We ran DFT-r2SCAN on La2PdPt (space group P2_1/m, no. 11) and found that its volume of the unit cell is 203.5 Å³ and its number of formula units Z is 2.
When manganite (MnO(OH)) is calculated with r²SCAN+U, the volume of the unit cell (Z = 4) is 138.6 Å³ and the volume per atom is 8.660 Å³.